DFT results

monoclinic titanium cadmium oxide Ti₄Cd₂O (C2/m) | DFT-r2SCAN | unit-cell volume (14 atoms) 225.1 Å³ | volume per atom 16.08 Å³
tetragonal Au₅GeSb (P4/mmm) | DFT-PBEsol | unit-cell volume (Z = 1) 132.8 Å³
rhombohedral rubidium lanthanum oxide RbLaO₂ (R-3m) | PET-OMAD-S (machine-learned potential) | unit-cell volume (hexagonal axes, Z = 3) 230.5 Å³
tetragonal Sc₄Ti₂MgZnN₂ (I4/mmm) | DFT-PBEsol | unit-cell volume 319.3 Å³ | number of formula units Z 2
Zr3Te4S2 (P3m1) | DFT-r2SCAN | unit-cell volume (Z = 1) 267.4 Å³
cubic barium titanium tantalum oxide Ba₂TiTaO₆ (Fm-3m) | DFT-PBE | unit-cell volume (Z = 4) 545.7 Å³
orthorhombic NaLi₂VS₂Se₂ (Cmm2) | vdW-DF2 | unit-cell volume (16 atoms) 513.5 Å³
rhombohedral thallium copper selenide TlCu₃Se₃ (R-3) | DFT-r2SCAN | unit-cell volume (hexagonal axes, 42 atoms) 946.7 Å³ | volume per atom 22.54 Å³
cubic intermetallic LaCu₅ (F-43m) | DFT-r2SCAN | unit-cell volume (Z = 4) 364.3 Å³ | volume per atom 15.18 Å³
orthorhombic intermetallic Sc₅HfPt₆ (Immm) | DFT-r2SCAN | unit-cell volume 429.4 Å³ | number of atoms in the cell 24
monoclinic strontium protactinium chloride Sr₂PaCl₈ (C2/m) | r2SCAN+rVV10 | unit-cell volume 650.3 Å³ | number of formula units Z 2
rhombohedral GeSb₂Se₇ (R-3m) | r2SCAN+rVV10 | unit-cell volume (hexagonal axes, 30 atoms) 718.5 Å³ | volume per atom 23.95 Å³
Na2TiOBr4 (Imm2) | rev-vdW-DF2 | unit-cell volume 420.6 Å³ | number of formula units Z 2
Hf2Zr4Ni3Ru3 (I4/mmm) | DFT-HSE06 | unit-cell volume (Z = 2) 401.4 Å³
monoclinic AgBS₂ (C2/c) | r2SCAN+rVV10 (remark: doubtful: it relaxed to a cell whose proportions differ from the given one's by over 8%) | unit-cell volume 294.6 Å³ | number of formula units Z 4
tetragonal yttrium palladium germanide YPd₃Ge (P4mm) | DFT-PBE | unit-cell volume 93.05 Å³ | number of formula units Z 1
tetragonal intermetallic La₈AgAuAl₂ (I4/mmm) | DFT-HSE06 | unit-cell volume (Z = 2) 739.5 Å³ | volume per atom 30.81 Å³
tetragonal intermetallic Ca₂FeIr₃Ga₄ (P-4m2) | DFT-r2SCAN | unit-cell volume (Z = 1) 178.6 Å³ | volume per atom 17.86 Å³
orthorhombic Al₂Se₂Te (Immm) | DFT (LDA) | unit-cell volume 231.8 Å³ | number of atoms in the cell 10
open-framework Si (Si24) | DFT-PBE | unit-cell volume (24 atoms) 529.7 Å³ | volume per atom 22.07 Å³
cubic thulium gold nitride Tm₃AuN (Pm-3m) | DFT-r2SCAN | unit-cell volume (Z = 1) 99.70 Å³ | volume per atom 19.94 Å³
trigonal calcium silver cadmium telluride Ca₅Ag₁₂CdTe₁₂ (P-31m) | HSEsol | unit-cell volume 790.2 Å³ | number of atoms in the cell 30 | volume per atom 26.34 Å³
trigonal BaSrSe₂O₈ (P-3m1) | DFT-PBEsol | unit-cell volume 220.8 Å³ | number of atoms in the cell 12
tetragonal intermetallic PdCuAu (I4mm) | DFT-r2SCAN | unit-cell volume (Z = 2) 87.66 Å³